First-principles data

## KNaS in Pnma, orthorhombic, potassium vacancy, in the growth that favours it most
r²SCAN with HSE06 band edges results
remark: further charges may be stable
formation energy with Fermi level at valence band top (charge 0): 1.02 eV
formation energy with Fermi level at valence band top (charge -1): 1.95 eV

## TaAu3 in Fm-3m, cubic
HISS results
density of states within about 0.2 eV of the Fermi level: 0.317 states/eV per atom
mean Fermi velocity: 7.443 10⁵ m/s

## Ca3RuO6 in P21/c
r2SCAN results
mean phonon frequency: 323 cm-1
Debye temperature of the mean phonon frequency: 619 K
widest phonon gap: 33 cm-1
zero point energy: 60.0 meV/atom
isochoric specific heat at 298 K: 0.630 J/(g K)

## TlBa2Cr2F11 in I4/mmm
r²SCAN + SOC results
orbital moments (spins along c, Cr): -0.025 μB
orbital moments (spins along a, Cr): -0.026 μB

## Ta2NbP in Cmcm, orthorhombic
r2SCAN results
shear modulus: 98.7 GPa
Young's modulus: 258 GPa
Poisson ratio: 0.31
density: 12.3 g/cm³
hydrostatic bulk modulus: 220 GPa
universal anisotropy index: 0.21

## YCuTeS in P21/c, monoclinic, sulfur vacancy
HSE06 results
remark: further charges may be stable
transition level above valence band (+2/0): 0.55 eV
transition level below conduction band (+2/0): 0.58 eV

## In2Al4P3Sb3 in P3m1, on the lattice of In2Ga4P3Sb3
PET-OMAD-S (machine-learned potential) results
remark: without LO-TO splitting
top optical phonon: 428 cm⁻¹

## CaMgSn in Pnma, orthorhombic, hole carriers
r²SCAN + SOC results
remark: The undoped crystal's own electrons and holes change the coefficient by 10 μV/K or more up to 10²⁰ per cm³ at 300 K, up to 10²⁰ at 600 K and up to 10²⁰ at 900 K, and the second set's often at heavier doping and lower temperature too. Those values, of which some even have their sign reversed, hang on the overlap, and on giving electrons and holes the same relaxation time. r2SCAN can close a real gap. HSE06 gives these bands no gap
highest power factor over relaxation time (300 K): 2.8 ×10¹⁰ W/(m K² s)
highest power factor over relaxation time (600 K): 10 ×10¹⁰ W/(m K² s)
highest power factor over relaxation time (900 K): 21 ×10¹⁰ W/(m K² s)

## CaSc2Pt2 in I4/mmm
r2SCAN results
states at the Fermi level per eV per atom of its element (Ca 3d): 0.35
states at the Fermi level per eV per atom of its element (Sc 3d): 0.85
states at the Fermi level per eV per atom of its element (Pt 5d): 0.10

## SrAgBiS3 in P21/m, monoclinic
r²SCAN+rVV10 results
electron density of states mass: 0.87 m_e
effective density of conduction states at 300 K: 2e+19 per cm³
distance to the next conduction band: 0.45 eV
hole mass: 1.4 m_e
hole density of states mass: 3.5 m_e
effective density of valence states at 300 K: 1.7e+20 per cm³

## GeIrF8 in P2/c, monoclinic
r²SCAN+rVV10 results
density: 5.84 g/cm³
energy above competing phases: 15 meV/atom
cohesive energy: 3.94 eV/atom

## tetragonal SnO(001)/trigonal BaMg2P2(0001) stack
r²SCAN+rVV10 results
work of separation: 0.438 J/m²
shortest distance across: 2.98 Å
interface dipole: -0.0856 eV